First-principles data

Zn₂GaAsS₂ (Imm2); DFT (r2SCAN); hydrogenic acceptor level depth EA − EV: 73.6 meV; acceptor Bohr radius: 8.6 Å; donor level depth EC − ED (hydrogenic model): 19.8 meV; aB* of a hydrogen-like donor: 35.7 Å; static dielectric constant for point-charge screening: 10.2